Cd3(PO4)2 (cadmium phosphate) [P2_1/c, no. 14] | r²SCAN | m*_DOS (electrons) 0.41 m₀ | effective density of states in the conduction band at room temperature 6.5e+18 cm⁻³ | E_CB2 − E_CB1 1.86 eV | effective mass (holes) 1.7 m₀ | hole DOS mass mdh 1.8 m₀ | valence-band effective DOS at room temperature 6.1e+19 cm⁻³
SnNaSbTe3 [P3m1, no. 156] | r²SCAN+rVV10 | m*_DOS (electrons) 0.22 m₀ | effective density of states in the conduction band at room temperature 2.5e+18 cm⁻³ | E_CB2 − E_CB1 0.34 eV | effective mass (holes) 0.56 m₀ | hole DOS mass mdh 1.4 m₀ | valence-band effective DOS at room temperature 4e+19 cm⁻³